DFT results

| formula | space group | system | functional | remark | result |
|---|---|---|---|---|---|
| KNiIO6 | P312 | holes | r²SCAN+SOC | The holes are so heavy that they may hop rather than move in bands, which the calculation assumes | 300 K Seebeck coefficient when doped to 1e+18 carriers per cubic centimeter 721 μV K⁻¹; 300 K Seebeck coefficient when doped to 1e+19 carriers per cubic centimeter 523 μV K⁻¹; 300 K Seebeck coefficient when doped to 1e+20 carriers per cubic centimeter 328 μV K⁻¹; 300 K Seebeck coefficient when doped to 1e+21 carriers per cubic centimeter 149 μV K⁻¹ |
| BaBeF4 | Pnma | hole-type charge carriers | r²SCAN+SOC | The holes are so heavy that they may hop rather than move in bands, which the calculation assumes | 300 K Seebeck coefficient when doped to 1e+18 carriers per cubic centimeter 834 μV K⁻¹; 300 K Seebeck coefficient when doped to 1e+19 carriers per cubic centimeter 636 μV K⁻¹; 300 K Seebeck coefficient when doped to 1e+20 carriers per cubic centimeter 438 μV K⁻¹; 300 K Seebeck coefficient when doped to 1e+21 carriers per cubic centimeter 244 μV K⁻¹ |
| NdOBr | P4/nmm | hole-type charge carriers | r²SCAN+SOC | - | 300 K Seebeck coefficient when doped to 1e+18 carriers per cubic centimeter 605 μV K⁻¹; 300 K Seebeck coefficient when doped to 1e+19 carriers per cubic centimeter 409 μV K⁻¹; 300 K Seebeck coefficient when doped to 1e+20 carriers per cubic centimeter 227 μV K⁻¹; 300 K Seebeck coefficient when doped to 1e+21 carriers per cubic centimeter 81 μV K⁻¹ |
| orthorhombic perovskite KCaF3 | - | negative charge carriers (e⁻) | HSE06+SOC | - | 300 K Seebeck coefficient when doped to 1e+18 carriers per cubic centimeter -418 μV K⁻¹; 300 K Seebeck coefficient when doped to 1e+19 carriers per cubic centimeter -226 μV K⁻¹; 300 K Seebeck coefficient when doped to 1e+20 carriers per cubic centimeter -75 μV K⁻¹ |
| DyAlO3 | Pnma | holes | r²SCAN+SOC | - | 300 K Seebeck coefficient when doped to 1e+18 carriers per cubic centimeter 644 μV K⁻¹; 300 K Seebeck coefficient when doped to 1e+19 carriers per cubic centimeter 448 μV K⁻¹; 300 K Seebeck coefficient when doped to 1e+20 carriers per cubic centimeter 267 μV K⁻¹; 300 K Seebeck coefficient when doped to 1e+21 carriers per cubic centimeter 137 μV K⁻¹ |
| LaInTeO6 | P-31c | negative charge carriers (e⁻) | r²SCAN+SOC | - | 300 K Seebeck coefficient when doped to 1e+18 carriers per cubic centimeter -403 μV K⁻¹; 300 K Seebeck coefficient when doped to 1e+19 carriers per cubic centimeter -212 μV K⁻¹; 300 K Seebeck coefficient when doped to 1e+20 carriers per cubic centimeter -70 μV K⁻¹ |
| Pb7SnTe8 | Fm-3m | negative charge carriers (e⁻) | r²SCAN+SOC | The undoped crystal's own electrons and holes change the coefficient by 10 μV/K or more up to 10¹⁸ per cm³ at 300 K, up to 10¹⁹ at 600 K and up to 10¹⁹ at 900 K, and the second set's often at heavier doping and lower temperature too. Those values hang on the overlap, and on giving electrons and holes the same relaxation time. r2SCAN can close a real gap. HSE06 gives these bands no gap | 300 K Seebeck coefficient when doped to 1e+18 carriers per cubic centimeter -84 μV K⁻¹; 300 K Seebeck coefficient when doped to 1e+19 carriers per cubic centimeter -102 μV K⁻¹; 300 K Seebeck coefficient when doped to 1e+20 carriers per cubic centimeter -42 μV K⁻¹ |
| CdIn2S4 | Fd-3m | negative charge carriers (e⁻) | HSE06+SOC | - | 300 K Seebeck coefficient when doped to 1e+18 carriers per cubic centimeter -250 μV K⁻¹; 300 K Seebeck coefficient when doped to 1e+19 carriers per cubic centimeter -91 μV K⁻¹; 300 K Seebeck coefficient when doped to 1e+20 carriers per cubic centimeter -24 μV K⁻¹ |
| SrMg(SO4)2 | R-3 | negative charge carriers (e⁻) | HSE06+SOC | - | 300 K Seebeck coefficient when doped to 1e+18 carriers per cubic centimeter -399 μV K⁻¹; 300 K Seebeck coefficient when doped to 1e+19 carriers per cubic centimeter -208 μV K⁻¹; 300 K Seebeck coefficient when doped to 1e+20 carriers per cubic centimeter -64 μV K⁻¹ |
| C4H18Cl6Hg3N2O2S2 | P-1 | negative charge carriers (e⁻) | r²SCAN+SOC | - | 300 K Seebeck coefficient when doped to 1e+18 carriers per cubic centimeter -535 μV K⁻¹; 300 K Seebeck coefficient when doped to 1e+19 carriers per cubic centimeter -338 μV K⁻¹; 300 K Seebeck coefficient when doped to 1e+20 carriers per cubic centimeter -156 μV K⁻¹; 300 K Seebeck coefficient when doped to 1e+21 carriers per cubic centimeter -33 μV K⁻¹ |
| Heusler YPd2Bi | - | negative charge carriers (e⁻) | r²SCAN+SOC | The undoped crystal's own electrons and holes change the coefficient by 10 μV/K or more up to 10²¹ per cm³ at 300 K, up to 10²¹ at 600 K and up to 10²¹ at 900 K, and the second set's often at heavier doping and lower temperature too. Those values, of which some even have their sign reversed, hang on the overlap, and on giving electrons and holes the same relaxation time. HSE06 gives these bands no gap | 300 K Seebeck coefficient when doped to 1e+18 carriers per cubic centimeter 4 μV K⁻¹; 300 K Seebeck coefficient when doped to 1e+19 carriers per cubic centimeter 4 μV K⁻¹; 300 K Seebeck coefficient when doped to 1e+20 carriers per cubic centimeter 2 μV K⁻¹; 300 K Seebeck coefficient when doped to 1e+21 carriers per cubic centimeter -10 μV K⁻¹ |
| rubidium-intercalated graphite (RbC8) | - | hole-type charge carriers | r²SCAN+SOC | The undoped crystal's own electrons and holes change the coefficient by 10 μV/K or more up to 10²¹ per cm³ at 300 K, up to 10²¹ at 600 K and up to 10²¹ at 900 K, and the second set's often at heavier doping and lower temperature too. Those values, of which some even have their sign reversed, hang on the overlap, and on giving electrons and holes the same relaxation time. r2SCAN can close a real gap. HSE06 gives these bands no gap | 300 K Seebeck coefficient when doped to 1e+21 carriers per cubic centimeter -7 μV K⁻¹ |
| BiZn2VO6 | P-1 | negative charge carriers (e⁻) | HSE06+SOC | - | 300 K Seebeck coefficient when doped to 1e+18 carriers per cubic centimeter -730 μV K⁻¹; 300 K Seebeck coefficient when doped to 1e+19 carriers per cubic centimeter -532 μV K⁻¹; 300 K Seebeck coefficient when doped to 1e+20 carriers per cubic centimeter -334 μV K⁻¹; 300 K Seebeck coefficient when doped to 1e+21 carriers per cubic centimeter -139 μV K⁻¹ |
| Ag2HgSnTe3S | Cm | hole-type charge carriers | HSE06+SOC | - | 300 K Seebeck coefficient when doped to 1e+18 carriers per cubic centimeter 384 μV K⁻¹; 300 K Seebeck coefficient when doped to 1e+19 carriers per cubic centimeter 205 μV K⁻¹; 300 K Seebeck coefficient when doped to 1e+20 carriers per cubic centimeter 97 μV K⁻¹; 300 K Seebeck coefficient when doped to 1e+21 carriers per cubic centimeter 57 μV K⁻¹ |
| Na2S·5H2O | Cmcm | hole-type charge carriers | r²SCAN+SOC | The holes are so heavy that they may hop rather than move in bands, which the calculation assumes | 300 K Seebeck coefficient when doped to 1e+18 carriers per cubic centimeter 773 μV K⁻¹; 300 K Seebeck coefficient when doped to 1e+19 carriers per cubic centimeter 575 μV K⁻¹; 300 K Seebeck coefficient when doped to 1e+20 carriers per cubic centimeter 377 μV K⁻¹; 300 K Seebeck coefficient when doped to 1e+21 carriers per cubic centimeter 183 μV K⁻¹ |
| Ba3SrNb2O9 | P6_3/mmc | hole-type charge carriers | r²SCAN+SOC | - | 300 K Seebeck coefficient when doped to 1e+18 carriers per cubic centimeter 643 μV K⁻¹; 300 K Seebeck coefficient when doped to 1e+19 carriers per cubic centimeter 445 μV K⁻¹; 300 K Seebeck coefficient when doped to 1e+20 carriers per cubic centimeter 248 μV K⁻¹; 300 K Seebeck coefficient when doped to 1e+21 carriers per cubic centimeter 71 μV K⁻¹ |